DFT results

r2SCAN gives Ni₃PtAu₂Cu₉ in Cm (remark: doubtful) a conventional cell volume (Z = 2) of 378.7 Å³.
r2SCAN gives antifluorite Na₂O a unit cell volume of 164.8 Å³ and a number of formula units Z of 4.
r2SCAN+D3(BJ) predicts that YRhCuZn in F4̄3m has a unit cell volume of 260.8 Å³, a number of formula units Z of 4 and a volume per atom of 16.30 Å³.
BEEF-vdW gives CsRbV₂N₄ in F4̄3m a cell volume V (32 atoms) of 588.7 Å³ and a volume per atom of 18.40 Å³.
HSE06 predicts that CuPtF₆ in P1̄ has a conventional cell volume of 205.3 Å³ and a number of atoms in the cell of 16.
HSE06+D3 predicts that Mg₂Cu in Fddd has a unit cell volume (48 atoms) of 813.6 Å³.
HSE06 gives ordered Mg₂.₅Zn₀.₅N₂ in Pmmn a cell volume (20 atoms) of 242.6 Å³.
r2SCAN predicts that ordered TiGe₀.₇₅Si₀.₂₅ in P2₁/m has a unit cell volume (16 atoms) of 250.1 Å³.
PET-OMat-S (machine-learned potential) gives L12 Pt₃Zn in Pm3̄m a unit cell volume (Z = 1) of 60.59 Å³ and a volume per atom of 15.15 Å³.
r2SCAN+D3(BJ) gives TeAsCl in P3m1 a volume of the unit cell of 80.19 Å³ and a number of atoms in the cell of 3.
r2SCAN+rVV10 predicts that K₂AgAs in Cmcm has a cell volume (Z = 4) of 463.4 Å³ and a volume per atom of 28.96 Å³.
r2SCAN predicts that ZrTi₂Ge in Cmcm has a unit cell volume of 288.8 Å³ and a number of formula units Z of 4.
vdW-DF-cx gives CuH in P6₃mc a cell volume (Z = 2) of 31.40 Å³ and a volume per atom of 7.850 Å³.
MACE-MPA-0 (machine-learned potential) gives rhombohedral BiFeO3 in R3c a volume of the unit cell (hexagonal axes, 30 atoms) of 394.0 Å³.
SevenNet-0 (machine-learned potential) gives Cu₂Ga₂SeS₃ in I4/mmm a cell volume of 272.9 Å³ and a number of formula units Z of 2.
r2SCAN gives LiSnCl₃ in R3c a unit cell volume (hexagonal axes) of 768.6 Å³ and a number of atoms in the cell of 30.